First-principles data

Crystal  Symmetry  System  Functional  Result
WTa4  R-3m  -4.5% uniaxial strain along [11-20], other dimensions held  DFT-HSE06  frequency of the lowest Γ-point optical mode (negative values denote imaginary frequencies) 136.0 1/cm
ZnCuF4  C2/c  -  DFT-r2SCAN  stiffness matrix element C11 186 GPa; stiffness matrix element C12 38.1 GPa; stiffness matrix element C13 74.9 GPa; stiffness matrix element C22 67.0 GPa; stiffness matrix element C23 36.1 GPa; stiffness matrix element C33 137 GPa